Calculations on HgAg2SiSe2Te2 in Fmm2 with PET-OMAD-S (machine-learned potential) yield a Voigt–Reuss–Hill shear modulus of 13.53 GPa, a Young's modulus (Voigt–Reuss–Hill average) of 37.11 GPa, a Poisson's ratio (Hill) of 0.372, a longitudinal wave velocity of the polycrystalline aggregate of 3.223 km s⁻¹, a S-wave velocity of the polycrystalline material of 1.457 km s⁻¹ and a Θ_D (elastic) of 161.2 K.
With r2SCAN meta-GGA, we obtain for ZnCu2Sc2 in Immm a Cu NQCC (absolute value) of 33.5 MHz, a highest nuclear quadrupole resonance frequency of copper of 16.8 MHz, a principal EFG component V_zz at the Zn site of 5.75 ×10²¹ V/m², an electric field gradient asymmetry η at the zinc nucleus of 0.15, a Zn NQCC (absolute value) of 17.0 MHz and a highest nuclear quadrupole resonance frequency of zinc of 5.06 MHz.
With r2SCAN meta-GGA, we obtain for HP3-SiS2 (+1.6% biaxial strain in the (110) plane) a min. optical phonon freq. at Γ (imag. as negative) of 119.2 cm⁻¹, an average lattice thermal conductivity at 300 K of 14.66 W/(m K), a phonon thermal conductivity perpendicular to the c-axis at 300 K of 13.02 W/(m K), a lattice contribution to the c-axis thermal conductivity at 300 K of 17.93 W/(m K) and a κ_l,avg (300 K, no isotope scattering) of 14.92 W/(m K).
With r2SCAN meta-GGA, we obtain for Ga2CuPt2MnTi2 in P-4m2 a magnitude of the Mn spin magnetic moment with spin-orbit coupling of 3.53 Bohr magnetons.
With LAK, we obtain for PbFCl-type BiOBr a hole effective mass (harmonic mean over directions) of 1.062 m0 and a median optical transition energy of 6.352 eV.
Calculations on Ca3Sr2O5 in R-3m with r2SCAN meta-GGA yield a heat of formation of -3.07 eV per atom.
Calculations on a (112)-oriented K-phase YSiO2N surface in C2/c with r2SCAN meta-GGA yield an E_vac − E_VBM of 6.05 eV.
With r2SCAN meta-GGA, we obtain for the H–vacancy complex (H_i–Va_Ge) in zinc-blende SiGe (an ordered alloy) (remark: v_Ge–H_i(-1) can rearrange into a lower defect; v_Ge–H_i(-2) can rearrange into a lower defect) a transition level ε(-/2-) measured from the VBM of 0.76 eV.
Calculations on Al2Au4Ti3 in P-3m1 with r2SCAN meta-GGA yield a principal EFG component V_zz at the Al site of -0.82 ×10²¹ V/m², an electric field gradient asymmetry η at the aluminum nucleus of 0.00, an Al NQCC (absolute value) of 2.92 MHz and a highest nuclear quadrupole resonance frequency of aluminum of 0.875 MHz.
Calculations on Mo2MgS4 in Fd-3m with DFT (PBEsol) yield a min. optical phonon freq. at Γ (imag. as negative) of -389.1 cm⁻¹.
With HSE06 hybrid DFT, we obtain for the Y–Ca complex (YAl–CaAl) in alpha-Al2O3 in R-3c a magnetic moment (q = +2) of 3 Bohr magnetons, a magnetic moment (q = +1) of 2 Bohr magnetons, a magnetic moment (q = 0) of 1 Bohr magnetons and a magnetic moment (q = -1) of 0 Bohr magnetons.
Calculations on Ag3Pd2Y3 in P-62m with r2SCAN meta-GGA yield a principal EFG component V_zz at the Y site of 5.04 ×10²¹ V/m², an electric field gradient asymmetry η at the yttrium nucleus of 0.03, a principal EFG component V_zz at the Pd site of 10.2 ×10²¹ V/m², an electric field gradient asymmetry η at the palladium nucleus of 0.00, a Pd NQCC (absolute value) of 163 MHz and a highest nuclear quadrupole resonance frequency of palladium of 48.9 MHz.
With HSE06 hybrid DFT, we obtain for amorphous Y2O3 (remark: a learned potential made the glass) a calculated gap including band-tail states of 5.20 eV.
With r2SCAN with HSE06 band edges, we obtain for CaAl2 on ZnO(0001) (remark: this method failed its lab check) a Schottky barrier to the conduction band of -0.14 eV and a Schottky barrier to the valence band of 2.64 eV.
Calculations on Cd3ZnMg2Se6 in P1 with DFT (PBEsol) yield a ρ of 4.843 g/cm^3, an average distance from each atom to its closest neighbor of 2.530 Å, a unit-cell edge length a of 6.877 Å, a b of 7.296 Å, a cell parameter along the c axis of 7.297 Å and a mean separation ⟨d⟩ between zinc and its 4 closest neighbors of 2.453 Å.
With r2SCAN with spin–orbit coupling, we obtain for p-type conduction in BiCaO3 in R3 (remark: The undoped crystal's own electrons and holes change the coefficient by 10 μV/K or more up to 10¹⁹ per cm³ at 900 K, and the second set's often at heavier doping and lower temperature too. Those values hang on the gap, and on giving electrons and holes the same relaxation time. r2SCAN usually makes a gap too narrow. HSE06 gives these bands a gap of 1.66 eV) a Seebeck coefficient S at T = 900 K and doping concentration 1e+18 cm⁻³ of 267 uV/K, a Seebeck coefficient S at T = 900 K and doping concentration 1e+19 cm⁻³ of 577 uV/K, a Seebeck coefficient S at T = 900 K and doping concentration 1e+20 cm⁻³ of 389 uV/K and a Seebeck coefficient S at T = 900 K and doping concentration 1e+21 cm⁻³ of 187 uV/K.